{"formula": "SrAl2HfO6", "sg": "P4/mmm, #123", "xc": "DFT (r2SCAN)", "conventional cell volume [Å³]": 99.26, "number of formula units Z": 1, "volume per atom [Å³]": 9.926}